First-principles data

Q: What does r2SCAN+U give for the magnesium tungsten fluoride MgWF6 (R-3)?
A: The isochoric molar heat capacity at 50 K is 35.2 J/(mol K), the isochoric molar heat capacity at 100 K is 84.0 J/(mol K), the isochoric molar heat capacity at 200 K is 140.8 J/(mol K), the isochoric molar heat capacity at 298 K is 166.4 J/(mol K), the isochoric molar heat capacity at 600 K is 189.6 J/(mol K) and the isochoric molar heat capacity at 1000 K is 196.0 J/(mol K).

Task: estimate the r2SCAN meta-GGA result for the Ba-Pt-Sn compound BaPtSn2 (Cmcm).
Answer: energy above hull (E_hull) 0.0 meV atom⁻¹, E_coh per atom 4.38 eV atom⁻¹, electronic DOS g(E_F) 0.37 per eV per atom, Sommerfeld parameter γ from the bare DOS at E_F 3.48 mJ/(mol K²), density ρ 8.58 g/cm3 and ΔE_f with SOC -0.805 eV atom⁻¹

Task: estimate the r2SCAN+U result for K3FeOs2O9 (P-3m1).
Answer: energy above hull (E_hull) 22 meV atom⁻¹, electronic DOS g(E_F) 0.33 per eV per atom, Sommerfeld parameter γ from the bare DOS at E_F 11.7 mJ/(mol K²), density ρ 6.51 g/cm3 and ΔE_f with SOC -1.602 eV atom⁻¹

Q: What does PBEsol+DMFT give for the (111) surface of scandium nickel boride Sc2Ni6B (Fm-3m) (slab thickness = 8.6 Å)?
A: The Sommerfeld coefficient γ is 13.185 mJ/(mol K²).

Task: estimate the PBEsol+DMFT result for the Sr-Ni-Hg-Ga compound SrNiHgGa2 (P4/mmm).
Answer: Sommerfeld coefficient γ 6.515 mJ/(mol K²)

Task: estimate the r2SCAN meta-GGA result for the Mg-Ga-Sn compound Mg8Ga2Sn (C2/m).
Answer: energy above hull (E_hull) 52 meV atom⁻¹, E_coh per atom 2.17 eV atom⁻¹, electronic DOS g(E_F) 0.28 per eV per atom, Sommerfeld parameter γ from the bare DOS at E_F 7.2 mJ/(mol K²), density ρ 3.21 g/cm3 and ΔE_f with SOC -0.109 eV atom⁻¹

Task: estimate the r2SCAN+rVV10 result for the yttrium indium selenide YIn3Se4 (R-3m).
Answer: isochoric molar heat capacity at 50 K 104.8 J/(mol K), isochoric molar heat capacity at 100 K 163.2 J/(mol K), isochoric molar heat capacity at 200 K 188.8 J/(mol K), isochoric molar heat capacity at 298 K 194.4 J/(mol K), isochoric molar heat capacity at 600 K 198.4 J/(mol K) and isochoric molar heat capacity at 1000 K 199.2 J/(mol K)

Q: What does r2SCAN meta-GGA give for Ir5Pt (P4/mmm)?
A: The energy above hull (E_hull) is 30 meV atom⁻¹, the E_coh per atom is 6.85 eV atom⁻¹, the electronic DOS g(E_F) is 1.02 per eV per atom, the Sommerfeld parameter γ from the bare DOS at E_F is 14.46 mJ/(mol K²), the density ρ is 22.23 g/cm3 and the ΔE_f with SOC is 0.026 eV atom⁻¹.

Task: estimate the r2SCAN+rVV10 result for the manganese niobium selenide MnNbSe4 (C2/m).
Answer: energy above hull (E_hull) 56 meV atom⁻¹, E_coh per atom 4.30 eV atom⁻¹, electronic DOS g(E_F) 0.32 per eV per atom, Sommerfeld parameter γ from the bare DOS at E_F 4.56 mJ/(mol K²) and density ρ 5.77 g/cm3

Task: estimate the GGA-PBEsol result for Ru3TiAl2 (P-3m1).
Answer: isotropically averaged linear thermal expansion coefficient (TEC) at 300 K 7.205 ppm/°C, heat-capacity-weighted average of the mode Grüneisen parameters at 300 K 1.752, Cp (300 K) 137.88 J/(mol K) and standard entropy at 298.15 K 154.26 J/(mol K)

Q: What does r2SCAN meta-GGA give for Ca2 Cl2 Cu2 O4 Yb1 (I4/mmm)?
A: The energy above hull (E_hull) is 68 meV atom⁻¹, the E_coh per atom is 4.82 eV atom⁻¹, the electronic DOS g(E_F) is 0.59 per eV per atom, the Sommerfeld parameter γ from the bare DOS at E_F is 15.3 mJ/(mol K²), the density ρ is 5.41 g/cm3 and the ΔE_f with SOC is -2.285 eV atom⁻¹.

Task: estimate the r2SCAN meta-GGA result for Ba1 C4 Mg3 O12 (R32).
Answer: S_vib at 50 K 20 J/(mol K), S_vib at 100 K 78 J/(mol K), S_vib at 200 K 210 J/(mol K), S_vib at 298 K 322 J/(mol K), S_vib at 600 K 574 J/(mol K) and S_vib at 1000 K 798 J/(mol K)

Task: estimate the r2SCAN meta-GGA result for the Sr-Ag-In compound SrAgIn5 (P4/mmm).
Answer: energy above hull (E_hull) 60 meV atom⁻¹, E_coh per atom 2.63 eV atom⁻¹, electronic DOS g(E_F) 0.45 per eV per atom, Sommerfeld parameter γ from the bare DOS at E_F 7.42 mJ/(mol K²) and density ρ 6.95 g/cm3

Q: What does PBEsol+DMFT give for Hf1 N2 Si1 Ti4 (P-6m2)?
A: The Sommerfeld coefficient γ is 13.264 mJ/(mol K²).

Task: estimate the r2SCAN, harmonic, at constant volume result for B20 rhodium germanide (RhGe).
Answer: constant-volume heat capacity at 298 K (r2SCAN, harmonic approximation) 47.0 J/(mol K)

Task: estimate the r2SCAN meta-GGA result for Fe4Ni15Rh (P4/mmm).
Answer: energy above hull (E_hull) 12 meV atom⁻¹, E_coh per atom 4.79 eV atom⁻¹, electronic DOS g(E_F) 0.77 per eV per atom, Sommerfeld parameter γ from the bare DOS at E_F 36.4 mJ/(mol K²) and density ρ 9.12 g/cm3

Task: estimate the r2SCAN, harmonic, at constant volume result for Rb2Li2GeO4 (P-1).
Answer: constant-volume heat capacity at 298 K (r2SCAN, harmonic approximation) 175.5 J/(mol K)

Q: What does r2SCAN meta-GGA give for the strontium copper rhodium oxide Sr2CuRhO6 (I4/m)?
A: The energy above hull (E_hull) is 25 meV atom⁻¹, the E_coh per atom is 4.73 eV atom⁻¹, the electronic DOS g(E_F) is 0.20 per eV per atom, the Sommerfeld parameter γ from the bare DOS at E_F is 4.8 mJ/(mol K²) and the density ρ is 6.07 g/cm3.

Q: What does r2SCAN meta-GGA give for Be3 Cd4 O12 Si3 Te1 (P-43n)?
A: The isochoric molar heat capacity at 50 K is 80 J/(mol K), the isochoric molar heat capacity at 100 K is 172 J/(mol K), the isochoric molar heat capacity at 200 K is 299 J/(mol K), the isochoric molar heat capacity at 298 K is 384 J/(mol K), the isochoric molar heat capacity at 600 K is 504 J/(mol K) and the isochoric molar heat capacity at 1000 K is 545 J/(mol K).

Q: What does harmonic phonons (r2SCAN+U, with PBEsol+U's Born charges) give for LiNbO3-type lead nickelate (PbNiO3)?
A: The first phononic bandgap edge ratio f_upper/f_lower from r2SCAN+U (1 when there is no gap) is 1.13, the zero-point energy (r2SCAN+U) is 59.2 meV atom⁻¹, the phonon entropy at 298 K calculated with r²SCAN+U is 104.5 J/(mol K) and the vibrational heat capacity C_v at 298 K from r2SCAN+U harmonic phonons is 100.5 J/(mol K).

Task: estimate the r2SCAN meta-GGA result for the La-Ni-Ir compound La6Ni2Ir (P2_1/c).
Answer: energy above hull (E_hull) 50 meV atom⁻¹, E_coh per atom 4.77 eV atom⁻¹, electronic DOS g(E_F) 0.91 per eV per atom, Sommerfeld parameter γ from the bare DOS at E_F 19.26 mJ/(mol K²), density ρ 6.99 g/cm3 and ΔE_f with SOC -0.313 eV atom⁻¹

Q: What does r2SCAN meta-GGA give for the copper indium phosphide Cu5InP (P4/mmm)?
A: The energy above hull (E_hull) is 77 meV atom⁻¹, the E_coh per atom is 3.64 eV atom⁻¹, the electronic DOS g(E_F) is 0.27 per eV per atom, the Sommerfeld parameter γ from the bare DOS at E_F is 4.48 mJ/(mol K²) and the density ρ is 8.04 g/cm3.

Task: estimate the r2SCAN meta-GGA result for SrGa2(P2O7)2 (P-1).
Answer: S_vib at 50 K 21 J/(mol K), S_vib at 100 K 80 J/(mol K), S_vib at 200 K 212 J/(mol K), S_vib at 298 K 330 J/(mol K), S_vib at 600 K 607 J/(mol K) and S_vib at 1000 K 848 J/(mol K)

Task: estimate the PBEsol+DMFT result for SmRh3C (Pm-3m).
Answer: Sommerfeld coefficient γ 1.545 mJ/(mol K²)